Computed values

Calculations on orthorhombic Bi$_{6}$In$_{2}$Ba$_{5}$ (Pbam) with r²SCAN+rVV10 yield a total spin moment of 0.00 μB per formula unit. With LDA (VWN), we obtain for LuGdO3 (P3m1) (remark: another spin order may be lower) a total spin moment of 7.0 μB per formula unit.